Computed values

Crystal & Space group & Case & Functional & Remark & Result \\
\hline
Sr$_{3}$TaP$_{3}$O & Pnma, #62 & absolute temperature 300 K & r²SCAN+rVV10 & - & phononic part of the thermal conductivity for heat flow along the crystallographic a axis 4.8 W m-1 K-1; κ$_{L}$,b 4.6 W m-1 K-1; κ$_{ph}$ ∥ c 3.2 W m-1 K-1 \\
AgIn$_{2}$SbTe$_{2}$ & Cmc2$_{1}$, #36 & absolute temperature 300 K & r²SCAN+rVV10 & - & a-axis κ$_{ph}$ within one 100 nm crystallite 1.0 W m-1 K-1; lattice thermal conductivity κ$_{L}$ of an individual 100 nm crystallite along the b axis 0.89 W m-1 K-1; κ$_{L}$ along c in a single 100 nm grain 0.94 W m-1 K-1 \\
rubidium copper zirconium sulfide RbCuZrS$_{3}$ & Cmcm, #63 & - & r²SCANh & - & enthalpy of formation -1.53 eV per atom \\
rhombohedral HgSc4As4S & R3m & - & DFT (r2SCAN) & - & minimum optical phonon frequency ω$_{min}$ at the Γ point (imaginary modes negative) 10.44 1/cm \\
lutetium cobalt hydride LuCoH$_{3}$ & Cmcm, #63 & - & r²SCAN + spin-orbit coupling & - & magnetocrystalline anisotropy coefficient 0.053 MJ/m³; anisotropy energy E$_{ani}$ 0.014 meV per magnetic atom \\
ordered CdTe$_{0.75}$Se$_{0.25}$ & Pmm2, #25 & valence-band holes & r²SCAN + spin-orbit coupling & The undoped crystal's own electrons and holes change the coefficient by 10 μV/K or more up to 10¹⁸ per cm³ at 900 K, and the second set's often at heavier doping and lower temperature too. Those values hang on the gap, and on giving electrons and holes the same relaxation time. r2SCAN usually makes a gap too narrow. HSE06 gives these bands a gap of 1.16 eV & maximum S²σ/τ at 300 K 6.0 ×10¹⁰ W/(m K² s); maximum S²σ/τ at 600 K 16 ×10¹⁰ W/(m K² s); maximum S²σ/τ at 900 K 27 ×10¹⁰ W/(m K² s) \\
MoSiC$_{2}$ & P-4m2, #115 & under 7.5 GPa pressure & SevenNet-0 (machine-learned potential) & - & atomic volume 11.2 Å³ per atom \\
La2Mg4PdCu & Amm2 & - & DFT (r2SCAN) & - & La-5d N(E$_{F}$) per eV per La atom 1.06; La-4f N(E$_{F}$) per eV per La atom 0.085; Pd-4d N(E$_{F}$) per eV per Pd atom 0.088; Cu-3d N(E$_{F}$) per eV per Cu atom 0.045 \\
Ti$_{2}$Ni$_{9}$Sn intermetallic & P4/mmm, #123 & - & DFT (r2SCAN) & - & unscreened free-electron (Drude) plasma energy 1.96 eV; smallest principal Drude plasma energy ħω_p 1.32 eV; energy of the lowest plasmon mode 14.87 eV; −ε$_{1}$/ε$_{2}$ at 633 nm 0.25; opaque-surface solar absorptance α$_{sol}$ 35 %; light transmittance τ$_{v}$ of a 10 nm layer 14 % \\
SrYCuTeSe$_{2}$ & Cmcm, #63 & - & r²SCAN+rVV10 & elastically unstable & elastic tensor component C$_{44}$ -14.0 GPa; elastic tensor component C$_{55}$ 28.2 GPa; elastic tensor component C$_{66}$ 34.7 GPa \\
Ti$_{2}$Pd$_{3}$Al intermetallic & Cmmm, #65 & - & DFT (r2SCAN) & - & DOS(E$_{F}$) 0.70 per eV per atom \\
bismuth niobium telluride BiNb$_{3}$Te$_{3}$ & P6$_{3}$/m, #176 & - & r²SCAN+rVV10 & - & wavelength of the reflectance dip 450 nm; reflectivity at the dip wavelength 39 % \\
indium tin oxide In$_{4}$Sn$_{3}$O$_{12}$ & P-1, #2 & - & DFT (r2SCAN) & - & per-atom electron population of the occupied In(5s) states 0.6; In 5s-band center vs. VBM (occupied states) -4.66 eV; per-atom electron population of the occupied In(5p) states 0.7; In 5p-band center vs. VBM (occupied states) -2.88 eV; per-atom electron population of the occupied Sn(5s) states 0.7; Sn 5s-band center vs. VBM (occupied states) -6.17 eV \\
ordered Zr$_{0.75}$Ti$_{0.25}$S$_{2}$ & R-3m, #166 & ultrathin sheet, 3-layer & HSE06+D3 & - & calculated minimum direct band gap 1.409 eV \\
strontium platinum germanide Sr$_{3}$Pt$_{4}$Ge$_{2}$ & C2/m, #12 & - & DFT (r2SCAN) & - & per-atom electron population of the occupied Pt(5d) states 9.2; DOS-weighted average of E − E$_{F}$ over occupied Pt 5d states -3.21 eV; per-atom electron population of the occupied Ge(4s) states 1.6; DOS-weighted average of E − E$_{F}$ over occupied Ge 4s states -9.01 eV; per-atom electron population of the occupied Ge(4p) states 3.2; DOS-weighted average of E − E$_{F}$ over occupied Ge 4p states -3.43 eV \\
BaGeP$_{2}$ & I-42d, #122 & - & TASK & - & calculated bandgap 1.33 eV \\
Sc2RhZn & P4/mmm & - & DFT (LDA) & - & DOS near E$_{F}$ (about ±0.2 eV) 0.642 states/eV per atom \\
Sn$_{33.33}$O$_{66.67}$ glass & - & N dopant on an O site, site-averaged, E$_{F}$ − E$_{VBM}$ = 0, reservoirs: N$_{2}$ molecules and O$_{2}$ molecules & DFT (r2SCAN) & the same calculation in HSE06 failed its lab check; a learned potential made the glass & formation energy E^f[X^q] at q = +1 3.56 eV; formation energy E^f[X^q] at q = 0 4.64 eV; formation energy E^f[X^q] at q = -1 5.76 eV \\
VNi2 on SiGe(110) & - & - & r²SCAN with HSE06 band edges & this method failed its lab check & n-type Schottky barrier height 0.71 eV; p-type Schottky barrier height 0.32 eV \\
monoclinic HfO2 & P21/c & Mg on Hf's site next to S on O's site & DFT (r2SCAN) & Mg_Hf–S_O(+4) may not be converged & metastable charge-state transition level (4+/3+) referenced to the VBM 1.10 eV \\
KOH·H$_{2}$O & P2$_{1}$/c, #14 & - & DFT (r2SCAN) & - & centroid of the K-projected phonon DOS 119 1/cm; centroid of the O-projected phonon DOS 333 1/cm; centroid of the H-projected phonon DOS 1651 1/cm \\
TiFe$_{2}$Ni$_{4}$Zn$_{2}$Al$_{3}$ & P-3m1, #164 & - & DFT (r2SCAN) & - & bulk modulus B$_{0}$ 138 GPa \\
stannite-type copper cadmium tin sulphide & - & - & hybrid DFT (HSE06) & - & atomic volume 21.5 Å³ per atom \\
Ba4Pt & Cmmm & - & r²SCAN+rVV10 & - & atomic volume 52.4 Å³ per atom \\
Cr$_{3}$GeP & Cmcm, #63 & - & PBEsol+DMFT & - & maximum long-time d-shell magnetic moment in the paramagnetic phase 0.540 μB; largest instantaneous d-electron local moment 2.038 μB; QP mass enhancement 1.438 \\
80.9HfO$_{2}$–6.4Al$_{2}$O$_{3}$–12.8ZrO$_{2}$ glass (mol%) & - & - & r²SCAN+rVV10 & a learned potential made the glass & Cahill minimum lattice thermal conductivity at 300 K 0.96 W m-1 K-1; Cahill minimum lattice thermal conductivity κ$_{min}$ at high temperature 1.1 W m-1 K-1; longitudinal acoustic (LA) sound velocity v$_{LA}$ 4.93 km s⁻¹; transverse sound velocity v$_{t}$ 2.62 km s⁻¹ \\
Rb2Ce2MnSe6 & C2/m & - & r²SCAN+rVV10 & - & effective density of states in the valence band at 300 K 9.2e+20 per cm³; energy separation to the next valence band of the same spin 0.05 eV; energy separation between the spin-up and spin-down valence-band maxima 0.64 eV \\
I4$_{1}$/a SrMoO$_{4}$(101) with a P6$_{3}$/mmc Ti$_{2}$AlC(0001) overlayer & - & - & r²SCAN+rVV10 & this method failed a lab check: work of separation & ideal work of separation (W$_{sep}$) 2.90 J m⁻² \\
Pd$_{2}$Cu$_{3}$ intermetallic & I4/mmm, #139 & - & BEEF-vdW & - & enthalpy of formation -0.12 eV per atom \\
CeIrSn intermetallic & P-62m, #189 & - & DFT (r2SCAN) & - & per-atom electron population of the occupied Sn(5s) states 1.3; DOS-weighted average of E − E$_{F}$ over occupied Sn 5s states -7.83 eV; per-atom electron population of the occupied Sn(5p) states 2.6; DOS-weighted average of E − E$_{F}$ over occupied Sn 5p states -3.02 eV \\
ScZr2Si & I-4m2 & on the lattice of ScZr2Al & PET-OMAD-S (machine-learned potential) & - & minimum optical phonon frequency ω$_{min}$ at the Γ point (imaginary modes negative) 127.4 1/cm \\
CrVO4 & Imma & - & r²SCAN+U, with HSE06's ε∞ & - & ω$_{max}$(Γ) with LO–TO splitting 927 1/cm; largest principal refractive index 2.61 \\